r²SCAN run on AlB2-type ytterbium diboride (remark: the magnetic order is undecided) finished: total spin moment per formula unit = 0.00 μB
r2SCAN+rVV10 run on SnGaZnAs3 [Imm2] finished: total spin moment per formula unit = 0.00 μB
r2SCAN+rVV10 run on CaLiP3O9 [P-1] finished: total spin moment per formula unit = 0.00 μB
r²SCAN run on Rh3Zr5H [P63/mcm] finished: total spin moment per formula unit = 0.00 μB
LAK run on NdAlGe [I41md] (remark: other calculations of this phase find no net moment) finished: total spin moment per formula unit = 3.37 μB
r2SCAN+rVV10 run on NaSbP2O8 [R-3] finished: total spin moment per formula unit = 0.00 μB
r2SCAN+rVV10 run on In6HgTe4 [P-1] finished: total spin moment per formula unit = 0.00 μB
r²SCAN run on Ta3N2 [Pmn21] finished: total spin moment per formula unit = 0.00 μB
r2SCAN+U run on PuCe2O4Se [P4/mmm] finished: total spin moment per formula unit = 0.00 μB
r2SCAN+rVV10 run on RbTlCl3 [Fm-3m] finished: total spin moment per formula unit = 0.00 μB
r²SCAN run on MnFeSi [P3m1] (remark: the magnetic order is undecided) finished: total spin moment per formula unit = 1.00 μB
r2SCAN+U+rVV10 run on Ni3Na2O7 [P-1] finished: total spin moment per formula unit = 0.00 μB
r²SCAN run on BeZnO2 [Pna21] finished: total spin moment per formula unit = 0.00 μB
r²SCAN run on KAg3O2 [Cmme] finished: total spin moment per formula unit = 0.00 μB
r2SCAN+rVV10 run on Ca6Bi2S9 [Cmcm] finished: total spin moment per formula unit = 0.00 μB
HSE06 run on Zn2CuCa2P3 [P63/mmc] finished: total spin moment per formula unit = 0.00 μB
r²SCAN run on IrTmH2 [P4/mmm] (remark: 4f moments left out) finished: total spin moment per formula unit = 0.00 μB
r²SCAN run on Li2ScHP2O8 [P21] finished: total spin moment per formula unit = 0.00 μB
r2SCAN+rVV10 run on NiK2S2 [I4/mmm] finished: total spin moment per formula unit = 0.00 μB
r²SCAN run on RhCoAgF6 [P312] finished: total spin moment per formula unit = 3.00 μB
r²SCAN run on TiC [Pm-3m] (remark: the magnetic order is undecided) finished: total spin moment per formula unit = 0.63 μB
r2SCAN+rVV10 run on SbAsO3 [Pbca] finished: total spin moment per formula unit = 0.00 μB
r²SCAN run on InAlMn2 [P4/mmm] (remark: another spin order may be lower) finished: total spin moment per formula unit = 6.44 μB
r2SCAN+rVV10 run on La4GeP2 [I-42d] finished: total spin moment per formula unit = 0.00 μB
PBEsol run on Zn2NiMg [Fm-3m] finished: total spin moment per formula unit = 0.00 μB
HSE06 run on Al17Zn6LiTe32 [P2] finished: total spin moment per formula unit = 0.00 μB
r2SCAN+rVV10 run on BeAg2Cl4 [I-42m] finished: total spin moment per formula unit = 0.00 μB
r²SCAN run on Sn6Ge [P4/mmm] finished: total spin moment per formula unit = 0.00 μB
r2SCAN+U run on CrCaSr2O6 [P21/c] finished: total spin moment per formula unit = 0.00 μB
r2SCAN+rVV10 run on SnBe2Ag2S5 [P21/c] finished: total spin moment per formula unit = 0.00 μB
r²SCAN run on Rb2ZrF6 (rubidium hexafluorozirconate) [Fm-3m] finished: total spin moment per formula unit = 0.00 μB
r2SCAN+U run on Ni3(AsO4)2 (nickel(II) arsenate) [Cmce] (remark: the magnetic order is undecided) finished: total spin moment per formula unit = 2.00 μB